{"formula": "RbLuW2O8", "sg": "P-3m1", "xc": "r2SCAN", "cell volume V [Å³]": 233.8, "number of formula units Z": 1}
{"formula": "rock-salt NaCl", "sg": "Fm-3m", "xc": "PET-MAD-S 1.6 (machine-learned potential)", "unit cell volume (8 atoms) [Å³]": 175.8}
{"formula": "MgCu2-type lanthanum dialuminide", "xc": "PBEsol", "volume of the conventional unit cell (24 atoms) [Å³]": 523.7, "volume per atom [Å³]": 21.82}
{"formula": "GaOsO4", "sg": "P2_1/c, #14", "xc": "r2SCAN", "cell volume [Å³]": 125.9, "number of formula units Z": 2}
{"formula": "Bi2OS2", "sg": "P4/nmm", "xc": "LDA", "volume of the conventional unit cell [Å³]": 213.3, "number of formula units Z": 2}
{"formula": "YAuPb", "sg": "P6_3/mmc, #194", "xc": "rev-vdW-DF2", "remark": "doubtful: it relaxed to a cell whose proportions differ from the given one's by over 8%", "cell volume (Z = 2) [Å³]": 144.1, "volume per atom [Å³]": 24.02}
{"formula": "Sr2Ru2O7", "sg": "Fd-3m", "xc": "r2SCAN", "conventional cell volume [Å³]": 1138, "number of formula units Z": 8}
{"formula": "MgZn5S6", "sg": "P3m1, #156", "xc": "r2SCAN", "unit cell volume [Å³]": 240.8, "number of atoms in the cell": 12}
{"formula": "Ta2ZnAl", "sg": "Amm2, #38", "xc": "r2SCAN", "volume of the conventional unit cell (8 atoms) [Å³]": 129.7}
{"formula": "wurtzite zinc sulfide", "sg": "P6_3mc, #186", "xc": "CHGNet 0.3.0 (machine-learned potential)", "unit cell volume [Å³]": 81.14, "number of formula units Z": 2}
{"formula": "AgSn2P3", "sg": "Cc", "xc": "PBEsol", "volume of the conventional unit cell (24 atoms) [Å³]": 582.6, "volume per atom [Å³]": 24.27}
{"formula": "Sr2Ir2GaGe", "sg": "P4mm, #99", "xc": "r2SCAN", "unit cell volume [Å³]": 140.1, "number of atoms in the cell": 6, "volume per atom [Å³]": 23.34}
{"formula": "ordered Cd0.8Hg0.2Se", "sg": "I-4m2, #119", "xc": "PBEsol", "volume of the unit cell [Å³]": 568.1, "number of atoms in the cell": 20}
{"formula": "AcKSe2", "sg": "R-3m, #166", "xc": "r2SCAN", "unit cell volume (hexagonal axes) [Å³]": 416.2, "number of atoms in the cell": 12}
{"formula": "AcPt3", "sg": "Pm-3m, #221", "xc": "r2SCAN", "conventional cell volume (4 atoms) [Å³]": 79.48}
{"formula": "ZrAuLi", "sg": "I4mm", "xc": "PBEsol", "unit cell volume [Å³]": 103.7, "number of atoms in the cell": 6}
{"formula": "ScPt4ZnGa2", "sg": "P4/mmm, #123", "xc": "r2SCAN", "unit cell volume [Å³]": 122.2, "number of formula units Z": 1}
{"formula": "ordered W0.5Mo0.5", "sg": "Cmmm, #65", "xc": "RPBE", "conventional cell volume [Å³]": 64.59, "number of atoms in the cell": 4, "volume per atom [Å³]": 16.15}
{"formula": "Zn5CdW2N8", "sg": "P1, #1", "xc": "r2SCAN", "unit cell volume [Å³]": 203.6, "number of formula units Z": 1}
{"formula": "HSbS2", "sg": "C2/m", "xc": "r²SCAN+D3(BJ)", "cell volume V [Å³]": 335.5, "number of formula units Z": 4}
{"formula": "Li5ON", "sg": "R3m", "xc": "HSE06+D3", "unit-cell volume (hexagonal axes, 21 atoms) [Å³]": 187.3}
{"formula": "KCdCl3", "sg": "Pm-3m", "xc": "PBE", "conventional cell volume [Å³]": 144.0, "number of formula units Z": 1, "volume per atom [Å³]": 28.80}
{"formula": "antiperovskite Sc3InN", "sg": "Pm-3m, #221", "xc": "r2SCAN", "cell volume (Z = 1) [Å³]": 88.38, "volume per atom [Å³]": 17.68}
{"formula": "PbSeS", "sg": "Pmn2_1, #31", "xc": "r2SCAN", "cell volume (6 atoms) [Å³]": 179.9, "volume per atom [Å³]": 29.98}
{"formula": "Nb5Au", "sg": "Cmmm, #65", "xc": "r2SCAN", "cell volume (12 atoms) [Å³]": 212.9}
{"formula": "hcp Co", "sg": "P63/mmc", "xc": "PET-OMat-S (machine-learned potential)", "volume of the conventional unit cell [Å³]": 21.58, "number of atoms in the cell": 2, "volume per atom [Å³]": 10.79}
{"formula": "NaZn9Si2", "sg": "I4_1/amd, #141", "xc": "r2SCAN", "volume of the unit cell (48 atoms) [Å³]": 762.2}
{"formula": "rubidium calcium carbonate fluoride", "sg": "P-6m2, #187", "xc": "r2SCAN", "unit cell volume (Z = 1) [Å³]": 104.7}
{"formula": "RuGe", "sg": "C2/m, #12", "xc": "rVV10", "unit cell volume [Å³]": 256.7, "number of atoms in the cell": 16, "volume per atom [Å³]": 16.04}
{"formula": "Ag6AsPS8", "sg": "Pm, #6", "xc": "CHGNet 0.3.0 (machine-learned potential)", "volume of the conventional unit cell (Z = 1) [Å³]": 368.0}
{"formula": "SnSbSe2Cl", "sg": "C2/m, #12", "xc": "r²SCAN+rVV10", "volume of the unit cell (20 atoms) [Å³]": 575.6}
{"formula": "Cu3NbSe2S2", "sg": "Cmm2, #35", "xc": "r2SCAN", "cell volume V [Å³]": 345.8, "number of atoms in the cell": 16}